DFT results

* ZrRuB4 in Pbam, no. 55: r2SCAN reflectance at a wavelength of 450 nm 45 %, reflectance at a wavelength of 550 nm 53 %, reflectance at a wavelength of 633 nm 51 %, reflectance at a wavelength of 650 nm 51 %
* SrAu2GaAl in P4/nmm: r2SCAN reflectance at a wavelength of 450 nm 69 %, reflectance at a wavelength of 550 nm 74 %, reflectance at a wavelength of 633 nm 76 %, reflectance at a wavelength of 650 nm 75 %
* Ru3PtGa4 in Pmmm, no. 47: r2SCAN reflectance at a wavelength of 450 nm 45 %, reflectance at a wavelength of 550 nm 46 %, reflectance at a wavelength of 633 nm 42 %, reflectance at a wavelength of 650 nm 41 %
* Mo10Si5P in I422, no. 97: r2SCAN reflectance at a wavelength of 450 nm 56 %, reflectance at a wavelength of 550 nm 53 %, reflectance at a wavelength of 633 nm 55 %, reflectance at a wavelength of 650 nm 55 %
* HfCuAs2 in P4/nmm, no. 129: r2SCAN reflectance at a wavelength of 450 nm 48 %, reflectance at a wavelength of 550 nm 51 %, reflectance at a wavelength of 633 nm 55 %, reflectance at a wavelength of 650 nm 55 %
* La6TeBr8 in R-3, no. 148: r²SCAN+rVV10 reflectance at a wavelength of 450 nm 37 %, reflectance at a wavelength of 550 nm 37 %, reflectance at a wavelength of 633 nm 44 %, reflectance at a wavelength of 650 nm 42 %
* ThCd2Sn in P4/mmm, no. 123: r2SCAN reflectance at a wavelength of 450 nm 57 %, reflectance at a wavelength of 550 nm 60 %, reflectance at a wavelength of 633 nm 66 %, reflectance at a wavelength of 650 nm 67 %
* Sc2MoB6 in P6/mmm: r2SCAN reflectance at a wavelength of 450 nm 49 %, reflectance at a wavelength of 550 nm 48 %, reflectance at a wavelength of 633 nm 52 %, reflectance at a wavelength of 650 nm 52 %
* AuSn in Fm-3m, no. 225: r2SCAN reflectance at a wavelength of 450 nm 86 %, reflectance at a wavelength of 550 nm 85 %, reflectance at a wavelength of 633 nm 78 %, reflectance at a wavelength of 650 nm 77 %
* Y5P4Se in C2/m: r2SCAN reflectance at a wavelength of 450 nm 34 %, reflectance at a wavelength of 550 nm 33 %, reflectance at a wavelength of 633 nm 31 %, reflectance at a wavelength of 650 nm 31 %
* BaNiAl6 in P4/mmm, no. 123: r2SCAN reflectance at a wavelength of 450 nm 57 %, reflectance at a wavelength of 550 nm 51 %, reflectance at a wavelength of 633 nm 48 %, reflectance at a wavelength of 650 nm 47 %
* LaYInSn in Amm2: r2SCAN reflectance at a wavelength of 450 nm 45 %, reflectance at a wavelength of 550 nm 48 %, reflectance at a wavelength of 633 nm 47 %, reflectance at a wavelength of 650 nm 47 %
* ScTiIrGa in P4mm, no. 99: r2SCAN reflectance at a wavelength of 450 nm 49 %, reflectance at a wavelength of 550 nm 53 %, reflectance at a wavelength of 633 nm 52 %, reflectance at a wavelength of 650 nm 52 %
* La2Pd3AgGe4 in P-4m2, no. 115: r2SCAN reflectance at a wavelength of 450 nm 42 %, reflectance at a wavelength of 550 nm 48 %, reflectance at a wavelength of 633 nm 49 %, reflectance at a wavelength of 650 nm 52 %
* Sc6Ir5In in Immm, no. 71: r2SCAN reflectance at a wavelength of 450 nm 30 %, reflectance at a wavelength of 550 nm 43 %, reflectance at a wavelength of 633 nm 57 %, reflectance at a wavelength of 650 nm 60 %